- PtTe in R-3m: HSE06+D3(BJ) unit cell volume (hexagonal axes, 12 atoms) 255.0 Å³
- Al5P4As in R3m: PET-OMAD-S+D3(BJ) (machine-learned potential) unit cell volume (hexagonal axes) 612.0 Å³, number of atoms in the cell 30
- CdZn2Te3 in P63mc: DFT (PBEsol) unit cell volume (Z = 2) 359.1 Å³, volume per atom 29.93 Å³
- Na<sub>3</sub>BiO<sub>4</sub> in I-42m: PET-OMat-S (machine-learned potential) unit cell volume (Z = 2) 284.3 Å³
- TiVSi in I4/mmm: r2SCAN meta-GGA unit cell volume (12 atoms) 172.7 Å³
- ordered Rb<sub>0.5</sub>Na<sub>0.5</sub>HgBr<sub>3</sub> in R-3: r2SCAN+rVV10 unit cell volume (hexagonal axes, 30 atoms) 1071 Å³
- TaNb<sub>2</sub>Mo<sub>3</sub>Al<sub>2</sub> in C2: HSE06 hybrid DFT unit cell volume 256.9 Å³, number of atoms in the cell 16, volume per atom 16.05 Å³
- La<sub>2</sub>H<sub>5</sub> in I4<sub>1</sub>/amd: r2SCAN meta-GGA unit cell volume 354.2 Å³, number of atoms in the cell 28, volume per atom 12.65 Å³
- Sr<sub>6</sub>Si<sub>2</sub>NH in P2<sub>1</sub>/c: r2SCAN+rVV10 unit cell volume 541.4 Å³, number of formula units Z 2, volume per atom 27.07 Å³
- ZrCo<sub>2</sub>P<sub>2</sub> in P-3m1: WC unit cell volume 69.02 Å³, number of formula units Z 1
- Li<sub>2</sub>IrBr<sub>2</sub>Cl<sub>4</sub> in P-1: r2SCAN+D3(BJ) unit cell volume (9 atoms) 193.0 Å³
- Al2Se3 in I41md: HSE06 hybrid DFT unit cell volume (Z = 4) 557.6 Å³
- ordered Mg<sub>0.5</sub>Zn<sub>0.5</sub>O in C2/m: rigid-ion Morse (force field) unit cell volume (16 atoms) 148.6 Å³
- CrPd<sub>5</sub>Ag<sub>2</sub> in I4/mmm: r2SCAN meta-GGA unit cell volume (Z = 2) 245.9 Å³
- Sr2BaPbS4 in P2/m: mBEEF unit cell volume (8 atoms) 233.3 Å³, volume per atom 29.17 Å³
- Y6Al2CrN3 in C2/m: PET-OMat-S (machine-learned potential) (remark: not the ground state) unit cell volume (Z = 2) 480.9 Å³